Calculated properties

When orthorhombic Y(CO3)(OH) is calculated with r2SCAN meta-GGA, the energy above the convex hull is 0.0 meV/atom, the cohesive energy is 5.97 eV per atom and the density is 3.87 g/cm^3.

When the (110) face of trirutile-type nickel(II) antimonate is calculated with r²SCAN+U, the surface formation energy is 1.39 J/m^2.